Simulation summary

crystal & symmetry & theory & remark & calculated optical energy gap from BSE on top of G0W0 [eV] \\
\hline
Ba$_2$BiInO$_6$ & R$\bar{3}$, #148 & G0W0 with the Wannier-Mott model (from r²SCAN) & with the Wannier-Mott model standing in for that equation & 1.35 \\
CsPb$_2$Nb$_3$O$_{10}$ & Pmc2$_1$, #26 & G0W0 with the Wannier-Mott model (from r²SCAN) & estimated for the indirect exciton, with the direct one at 3.54 eV, and with the binding by the Wannier-Mott model & 3.04 \\